r2SCAN predicts that Zr2TiWSi4 in Pm, monoclinic has a unit cell volume (8 atoms) of 127.4 Å³ and a volume per atom of 15.93 Å³.

r2SCAN+U gives Na2UF6 in Immm a unit cell volume (18 atoms) of 249.5 Å³.

PBEsol predicts that ZrNb in P4/nmm, tetragonal has a unit cell volume of 79.19 Å³ and a number of formula units Z of 2.

r2SCAN predicts that Ca5La4Ge10 in Amm2, orthorhombic has a cell volume V of 964.1 Å³, a number of atoms in the cell of 38 and a volume per atom of 25.37 Å³.

CHGNet 0.3.0 (machine-learned potential) gives β-HgS in F-43m a volume of the unit cell of 216.0 Å³ and a number of atoms in the cell of 8.

HSE06 predicts that Be3Mg3SeTe5 in P3m1 has a cell volume V (Z = 1) of 318.8 Å³.

HSE06+D3(BJ) predicts that TeSe2 in C2/m has a cell volume (6 atoms) of 179.5 Å³.

PBEsol gives antifluorite lithium telluride in Fm-3m, cubic a unit cell volume (12 atoms) of 270.9 Å³.

PET-OMat-S (machine-learned potential) predicts that YCuMnGe2 in I-4m2, tetragonal has a volume of the conventional unit cell (10 atoms) of 173.8 Å³.

r2SCAN+D4 gives Li3Bi(C6H4O3N)4·4H2O in P1, triclinic a conventional cell volume (Z = 1) of 706.3 Å³.

PET-OMAD-S (machine-learned potential) gives Mo4IrRh3 in I4/mmm, tetragonal a unit-cell volume (Z = 2) of 229.1 Å³.

LDA predicts that 1T-tantalum diselenide in P-3m1, trigonal has a unit cell volume of 60.94 Å³, a number of formula units Z of 1 and a volume per atom of 20.31 Å³.

r2SCAN+U predicts that Na2VBr4 in Cmmm, orthorhombic has a unit-cell volume (14 atoms) of 396.9 Å³.

r2SCAN predicts that Zr2TcH6 in I4/mmm has a conventional cell volume of 148.1 Å³ and a number of formula units Z of 2.

r2SCAN predicts that Pt9Al2Ge in P-3m1 has a volume of the conventional unit cell of 178.5 Å³ and a number of formula units Z of 1.

r2SCAN gives TmMgZn4 in F-43m, cubic a conventional cell volume of 411.1 Å³ and a number of atoms in the cell of 24.